Computed values

Formula, Symmetry, Functional, Absorption of a small sphere in water (400 to 700 nm) [μm²/μm³], Absorption of a small sphere in water (700 to 1350 nm) [μm²/μm³]
La2Ir3CuSn4, P-4m2, DFT-r2SCAN, 22, 7.0
Ca3Mg4Ge4, Immm, DFT-r2SCAN, 6.8, 1.0
Cu4SiP10, R3m, DFT-r2SCAN, 6.2, 1.6
CsCl-type YbTl, -, DFT-r2SCAN, 17, 5.4
LaVON, P4/nmm, DFT-r2SCAN, 27, 8.7
Ba8PdPt2In, P2/m, DFT-r2SCAN, 39, 7.6
LaPt2In7, I4/mmm, DFT-r2SCAN, 17, 4.4
Ba2Pd4InAs3, P-4m2, DFT-r2SCAN, 27, 7.6
Sc2PtCu2AuAl2, P-4m2, DFT-r2SCAN, 23, 4.7
Ca2RhCuN, P4/mmm, DFT-r2SCAN, 29, 4.7
LiIr, P-6m2, DFT-r2SCAN, 8.1, 3.9
ordered NbW2.5Mo2.5, C2/m, DFT-r2SCAN, 10, 4.2
Ba2Ag3Zn2, Cmcm, DFT-r2SCAN, 33, 5.2
Y6MgAl5, Cmmm, DFT-r2SCAN, 13, 2.6
Ba2Zn2Si3, Cmcm, DFT-r2SCAN, 11, 4.9
ScRh3Ge2, P63/mmc, DFT-r2SCAN, 14, 5.9
HfPtGa, P-62c, DFT-r2SCAN, 11, 3.0
SrMg3Cu, Pm-3m, DFT-r2SCAN, 18, 6.4
Rh2TiGa, I4/mmm, DFT-r2SCAN, 8.3, 4.9
NbFeIrGa, F-43m, DFT-r2SCAN, 8.2, 3.9
Nb12Ga3Sn, Pmmm, DFT-r2SCAN, 11, 4.6
LaMg2Pd2Ga2, R-3m, DFT-r2SCAN, 25, 5.4
Mn2FeAuN, P4/mmm, DFT-r2SCAN, 14, 5.8
Nb5W5Mo2, C2/m, DFT-r2SCAN, 11, 4.0
LaNi4P3, P4/mmm, DFT-r2SCAN, 26, 6.0
RbPtSi, Cmce, DFT-r2SCAN, 27, 4.6
Y2AuGa2, C2/m, DFT-r2SCAN, 20, 6.2
ScRuIrGa, Pmmm, DFT-r2SCAN, 12, 8.7
Sr2Cu4AsP3, P-4m2, DFT-r2SCAN, 15, 10
PdPtB, Fdd2, DFT-r2SCAN, 17, 5.9
HfAgAu6, C2/m, DFT-r2SCAN, 16, 5.2
PdPt7Ge2Bi2, I4/mmm, DFT-r2SCAN, 15, 3.2